Computed values

compound & symmetry & system & functional & remark & result \\
\hline
Pt2TiGa & Pmmn, #59 & - & r2SCAN meta-GGA & - & unscreened free-carrier plasma energy ħω_p 3.77 eV; lowest unscreened intraband plasma energy over electric-field directions 3.26 eV; lowest volume plasmon energy E_p 13.40 eV; α_s (opaque sample) 45 %; visible light transmittance of a 10 nm film 23 %; spectral extent of optical hyperbolicity 0.00 eV \\
C4H5AgN2 & P21/c & holes & HSE06+SOC & - & thermoelectric power (TEP) at 600 K with doping of 1e+18 per cubic centimetre 759 μV/K; thermoelectric power (TEP) at 600 K with doping of 1e+19 per cubic centimetre 561 μV/K; thermoelectric power (TEP) at 600 K with doping of 1e+20 per cubic centimetre 362 μV/K; thermoelectric power (TEP) at 600 K with doping of 1e+21 per cubic centimetre 160 μV/K \\
Cs2CdFe(CN)6 & Fm-3m, #225 & recoil-free γ-ray resonance absorption by iron-57 & r2SCAN meta-GGA & - & isomer shift at Fe nuclei relative to bcc Fe -0.19 mm/s; iron quadrupole splitting Δ 0.00 mm/s \\
GeSiC & P3m1 & at 9 GPa & PET-OMat-S (machine-learned potential) & without LO-TO splitting & top zone-centre optical mode 768 cm-1 \\